First-principles data

Crystal & Space group & Case & Method & Perpendicular relaxation of the outermost yttrium atoms away from the slab's central plane [Å] \\
\hline
YAl3C3 & P63/mmc & (10-11) surface, ending in half a plane of Y over AlC & r2SCAN & 0.05 \\